Ta₄CoCu₃Al₄ (Amm2)
functional: MACE-MPA-0 (machine-learned potential)
unit-cell volume (24 atoms): 345.8 Å³

SrMgAu2Zn2 (P-3m1)
functional: r2SCAN meta-GGA
unit cell volume: 126.4 Å³
number of formula units Z: 1
volume per atom: 21.06 Å³

CeRhPd₆ (P4/mmm)
functional: r2SCAN meta-GGA
cell volume: 257.1 Å³
number of formula units Z: 2

Ti₂SiCrC₄ (P3m1)
functional: r2SCAN meta-GGA
volume of the unit cell (Z = 1): 94.96 Å³
volume per atom: 11.87 Å³

Cs2Rb2OAt2 (I4/mmm)
functional: HSE06 hybrid DFT
volume of the conventional unit cell: 645.2 Å³
number of atoms in the cell: 14

Bi2AsS (R-3m)
functional: r2SCAN meta-GGA
cell volume V (hexagonal axes): 314.7 Å³
number of atoms in the cell: 12
volume per atom: 26.22 Å³

NbVMnH (C2/m)
functional: DFT (PBEsol)
volume of the unit cell: 175.7 Å³
number of formula units Z: 4

ordered Sc₃Hf₁.₅Ti₀.₅N₄ (Cm)
functional: MACE-MPA-0 (machine-learned potential)
volume of the unit cell: 459.2 Å³
number of atoms in the cell: 36